First-principles data

Task: estimate the r2SCAN+rVV10 result for Fm-3m Al(110) on Imma Ca3GeO(121).
Answer: smallest cross-interface atomic separation 2.71 angstrom and interface dipole 1.84 eV

Q: What does r2SCAN+rVV10 give for monoclinic Pd7Se2(10-1) deposited on cubic CsPbF3(100)?
A: The smallest cross-interface atomic separation is 2.17 angstrom and the interface dipole is 0.96 eV.

Q: What does r2SCAN+rVV10 give for rhombohedral PtCoO2(01-12) deposited on tetragonal NbBO4(100)?
A: The smallest cross-interface atomic separation is 1.92 angstrom and the interface dipole is -0.28 eV.

Task: estimate the r2SCAN+rVV10 result for monoclinic Ni3Sn4(100) deposited on tetragonal CaMoO4(101).
Answer: smallest cross-interface atomic separation 1.88 angstrom

Task: estimate the r2SCAN+rVV10 result for Pm-3m YMg(110) on Cmce P(010).
Answer: smallest cross-interface atomic separation 2.76 angstrom and interface dipole -0.73 eV

Task: estimate the r2SCAN+rVV10 result for I4/m Ti4O5(001) on P-4m2 InGaSb2(100) [zincblende (110)].
Answer: smallest cross-interface atomic separation 2.62 angstrom and interface dipole -2.42 eV

Task: estimate the r2SCAN+rVV10 result for orthorhombic NiSi(011) deposited on trigonal CaZn2As2(10-11).
Answer: smallest cross-interface atomic separation 2.38 angstrom and interface dipole 1.14 eV

Task: estimate the r2SCAN+rVV10 result for cubic Pt(110) deposited on cubic CdTe(110).
Answer: smallest cross-interface atomic separation 2.59 angstrom and interface dipole 0.941 eV

Task: estimate the r2SCAN+rVV10 result for hexagonal TiB2(10-11) deposited on hexagonal AuSn(10-11), fit 3.
Answer: smallest cross-interface atomic separation 2.13 angstrom

Q: What does r2SCAN+rVV10 give for cubic Co(111) deposited on rhombohedral BaGeF6(11-20)?
A: The smallest cross-interface atomic separation is 2.45 angstrom and the interface dipole is 0.67 eV.

Q: What does r2SCAN+rVV10 give for orthorhombic NiSi(001) deposited on rhombohedral BaNiF6(11-20)?
A: The smallest cross-interface atomic separation is 1.61 angstrom and the interface dipole is -2.52 eV.

Task: estimate the r2SCAN+rVV10 result for Fm-3m PtSn2(111) on P4mm BaTiO3(210).
Answer: smallest cross-interface atomic separation 2.08 angstrom and interface dipole 2.22 eV

Q: What does r2SCAN+rVV10 give for tetragonal Nb5Se4(100) deposited on cubic PbSe(110)?
A: The smallest cross-interface atomic separation is 2.61 angstrom.

Q: What does r2SCAN+rVV10 give for tetragonal YSi2(101) deposited on rhombohedral RbHoS2(10-11)?
A: The smallest cross-interface atomic separation is 2.64 angstrom and the interface dipole is 1.17 eV.

Task: estimate the r2SCAN+rVV10 result for trigonal SiO2(10-10) deposited on monoclinic Te2O5(001).
Answer: smallest cross-interface atomic separation 1.62 angstrom

Task: estimate the r2SCAN+rVV10 result for cubic Fe(100) deposited on cubic LaP(100).
Answer: smallest cross-interface atomic separation 2.33 angstrom and interface dipole 0.41 eV

Q: What does r2SCAN+rVV10 give for cubic C(100) deposited on tetragonal Rb2HgO2(001)?
A: The smallest cross-interface atomic separation is 3.20 angstrom.

Task: estimate the r2SCAN+rVV10 result for trigonal GeO2(10-11) deposited on tetragonal HfO2(100).
Answer: smallest cross-interface atomic separation 1.75 angstrom and interface dipole 1.24 eV

Q: What does r2SCAN+rVV10 give for P63/mmc Ti2AlC(0001) on P4/nmm Bi2OS2(001)?
A: The smallest cross-interface atomic separation is 2.34 angstrom and the interface dipole is 0.632 eV.

Task: estimate the r2SCAN+rVV10 result for hexagonal Hf(10-11) deposited on tetragonal AlGaAs2(100) [zincblende (110)].
Answer: smallest cross-interface atomic separation 2.65 angstrom and interface dipole -0.367 eV

Q: What does r2SCAN+rVV10 give for cubic Ti3AlN(110) deposited on cubic ZnSe(110)?
A: The smallest cross-interface atomic separation is 2.44 angstrom and the interface dipole is -1.14 eV.

Task: estimate the r2SCAN+rVV10 result for orthorhombic TaVO5(100) deposited on orthorhombic Si2N2O(100).
Answer: smallest cross-interface atomic separation 1.61 angstrom

Task: estimate the r2SCAN+rVV10 result for cubic Si(111) deposited on cubic Tl2PtCl6(111).
Answer: smallest cross-interface atomic separation 2.10 angstrom

Q: What does r2SCAN+rVV10 give for tetragonal TaRu(110) deposited on monoclinic Ag2ZnSiO4(010)?
A: The smallest cross-interface atomic separation is 1.89 angstrom and the interface dipole is -0.26 eV.

Q: What does r2SCAN+rVV10 give for cubic PtAl(100) deposited on orthorhombic GeS(001)?
A: The smallest cross-interface atomic separation is 2.32 angstrom and the interface dipole is -0.11 eV.

Q: What does r2SCAN+rVV10 give for cubic Cu3VS4(100) deposited on orthorhombic Rb2Se3(010)?
A: The smallest cross-interface atomic separation is 2.28 angstrom.

Task: estimate the r2SCAN+rVV10 result for cubic AuZn(110) deposited on cubic BaS(100), fit 2.
Answer: smallest cross-interface atomic separation 2.49 angstrom and interface dipole 2.23 eV

Q: What does r2SCAN+rVV10 give for I41md TaAs(001) on Fm-3m NdTe(100)?
A: The smallest cross-interface atomic separation is 2.80 angstrom.

Q: What does r2SCAN+rVV10 give for tetragonal Y2BiO2(103) deposited on tetragonal HfSiO4(110)?
A: The smallest cross-interface atomic separation is 1.91 angstrom and the interface dipole is -0.70 eV.